DFT results

Ag2Eu3In9 in Immm, Mössbauer hyperfine parameters of 151Eu by r²SCAN => mean isomer shift against EuF3 -11.1 mm/s